PET-OMAD-S (machine-learned potential) gives TiSiC₂ [P3m1, #156] a volume of the unit cell (4 atoms) of 46.37 Å³ and a volume per atom of 11.59 Å³. DFT-r2SCAN gives Ta8W7As4 [I4/mmm] a volume of the unit cell of 647.9 Å³ and a number of formula units Z of 2. MACE-MPA-0 (machine-learned potential) gives B4 MgSe a volume of the unit cell of 108.5 Å³ and a number of formula units Z of 2. DFT-r2SCAN predicts that BaYAuTe3 [Cmcm] has a volume of the unit cell of 776.6 Å³ and a number of atoms in the cell of 24. MACE-MPA-0 (machine-learned potential) gives SbPt₇ [Fm3̄m, #225] a volume of the unit cell of 521.5 Å³, a number of formula units Z of 4 and a volume per atom of 16.30 Å³. vdW-DF3-opt2 predicts that Li₃SbSe₃S [Cm, #8] has a volume of the unit cell (16 atoms) of 385.4 Å³. rSCAN gives half-Heusler LuNiBi a volume of the unit cell (Z = 4) of 256.1 Å³. AM05 gives CdHg₂In₃Sb₃S₃ [Cm, #8] a volume of the unit cell (Z = 2) of 737.0 Å³. DFT-r2SCAN predicts that NdNi₂Sb₂ [P4/nmm, #129] has a volume of the unit cell (10 atoms) of 197.5 Å³ and a volume per atom of 19.75 Å³. DFT-PBEsol gives Sn₃Ge₂C [Imm2, #44] a volume of the unit cell of 282.3 Å³ and a number of formula units Z of 2. r2SCAN+D4 predicts that GeSe₂ [P3̄m1, #164] has a volume of the unit cell of 69.48 Å³, a number of formula units Z of 1 and a volume per atom of 23.16 Å³. DFT-r2SCAN gives gamma-In₂Se₃ [P6₁, #169] a volume of the unit cell of 900.3 Å³ and a number of atoms in the cell of 30.